First-principles data

[r2SCAN and HSE06] Gd2O5Si (space group C2/c, #15): static dielectric constant = 12.0
[DFT-r2SCAN] In2Se2Te (space group R3m, #160): density = 5.55 g/cm³, energy above competing phases = 38 meV/atom, cohesive energy = 3.00 eV/atom
[DFT-r2SCAN] GdHO5S (001) surface (space group P2_1/c, #14), O-terminated, with H, 2 O and S beneath: outer atoms move out from slab middle (O) = -0.05 Å
[DFT-HSE06] B3 AlP (100) surface, terminated by half a layer of Al, with P beneath, from the bulk band edges: surface electron affinity = 3.67 eV
[PET-OMat-S+D3(BJ) (machine-learned potential)] orthorhombic S3Sb2: lowest optical phonon at the zone centre (negative if imaginary) = 27.51 cm⁻¹
[SevenNet-l3i5 (machine-learned potential)] LiCuPb2Cl6 (space group R3): shear modulus (Hill average) = 6.46 GPa, Young's modulus (Hill average) = 17.35 GPa, elastic constant C11 = 33.44 GPa, elastic constant C12 = 21.42 GPa, elastic constant C13 = 11.94 GPa, elastic constant C33 = 19.72 GPa
[r2SCAN+rVV10] Na3HoCl6 (space group P21/c) (remark: 4f levels left out): energy above hull = 4 meV/atom, density = 3.07 g/cm³
[r2SCAN+rVV10] Cl3Os (space group R-3m, #166): computed least direct gap = 0.42 eV, computed band gap with spin-orbit coupling = 0.28 eV
[r2SCAN+rVV10 with HSE06 band edges] kermesite (OS2Sb2), point defect Te(Sb), 2i, frac. coords. 0.04 0.67 0.13, growth conditions minimizing the defect's E_form (remark: further charges may be stable): formation energy with Fermi level at valence band top (charge +1) = -0.35 eV, formation energy with Fermi level at valence band top (charge 0) = 1.49 eV, formation energy with Fermi level at valence band top (charge -1) = 3.43 eV
[r2SCAN+rVV10] AgPrSb2 (space group P4/nmm, #129): volume = 25.7 Å³ per atom
[r2SCAN+rVV10] TaN(11-20) (P-62m) grown on Sb(0001): shortest distance across = 2.19 Å
[PET-OMat-S (machine-learned potential)] Rh2CoSi (space group I4/mmm): formation energy = -0.39 eV per atom
[DFT-r2SCAN] BK2N2Rb (space group I4/mmm, #139): energy above hull = 15 meV/atom, cohesive energy = 3.57 eV/atom, density = 2.76 g/cm³
[r2SCAN+rVV10 with HSE06 band edges] P-3m1 La2O2Se(0001) on P42/mnm SnO2(110): valence offset (film less substrate) = 2.43 eV, conduction offset (film less substrate) = 2.84 eV
[r2SCAN+rVV10] Cr(110) bonded to rutile-structured TiO2(101) (remark: this method failed a lab check: a work of adhesion's change between two substrates): work of separation = 2.36 J/m², work of adhesion (at most twice the metal's surface energy) = 2.36 J/m², contact angle = 104 degrees
[DFT-r2SCAN] Ag2Cu2F7 (space group Fd-3m, #227): density = 5.69 g/cm³